| formula | space group | functional | density of states N(E) averaged over approximately E_F ± 0.4 eV [states/eV per atom] | energy of mixing ΔE_mix (reference states: CrRh₅ and VRh₅, both in space group P-62m) [meV atom⁻¹] |
|---|---|---|---|---|
| VCrRh10 | Cm | HSE06 | 0.809 | -5.211 |